First-principles data

| crystal | symmetry | method | remark | result |
|---|---|---|---|---|
| monoclinic Ag2HgSiSeS3 | Pc | r²SCAN+rVV10 | - | unit-cell volume 363.0 Å³; number of formula units Z 2 |
| Mo2B3 | Cmcm | MACE-MPA-0 (machine-learned potential) | - | unit-cell volume (20 atoms) 188.4 Å³; volume per atom 9.422 Å³ |
| alpha-InCl | P213 | r²SCAN+D3 | - | unit-cell volume (64 atoms) 1814 Å³; volume per atom 28.35 Å³ |
| monoclinic La2GeS5 | P21/c | r²SCAN+rVV10 | - | unit-cell volume (32 atoms) 818.9 Å³; volume per atom 25.59 Å³ |
| rhombohedral InGaAs2 | R-3m | PET-OMat-S (machine-learned potential) | - | unit-cell volume (hexagonal axes) 259.0 Å³; number of atoms in the cell 12 |
| K2TaNbO6 | R3m | DFT-LDA | - | unit-cell volume (hexagonal axes) 369.0 Å³; number of atoms in the cell 30 |
| Ti8In | I4/mmm | PET-OMat-S (machine-learned potential) | - | unit-cell volume 320.0 Å³; number of atoms in the cell 18 |
| spinel Hf3N4 | - | r²SCAN | - | unit-cell volume (56 atoms) 733.0 Å³; volume per atom 13.09 Å³ |
| orthorhombic Sr2IrGe | Amm2 | r²SCAN | - | unit-cell volume 224.9 Å³; number of formula units Z 2 |
| orthorhombic LaInZnSn | Pmmm | GGA-PBEsol | - | unit-cell volume 97.79 Å³; number of formula units Z 1 |
| hexagonal HoMgNi2As2 | P63/mmc | r²SCAN | - | unit-cell volume 198.6 Å³; number of formula units Z 2 |
| monoclinic Bi2PdHfSe6 | P21/m | r²SCAN+rVV10 | - | unit-cell volume (20 atoms) 508.2 Å³ |
| orthorhombic VPd2 | Immm | r²SCAN | - | unit-cell volume (6 atoms) 86.58 Å³; volume per atom 14.43 Å³ |
| tetragonal WMn2Ga | P4/mmm | r²SCAN | doubtful | unit-cell volume 57.23 Å³; number of atoms in the cell 4 |
| BeHg3Te3S | R3m | PET-OMat-S (machine-learned potential) | - | unit-cell volume (hexagonal axes, 24 atoms) 727.9 Å³; volume per atom 30.33 Å³ |
| Cu2ZnSiTe2Se2 | C2 | HSE06+D3 | - | unit-cell volume (16 atoms) 366.4 Å³; volume per atom 22.90 Å³ |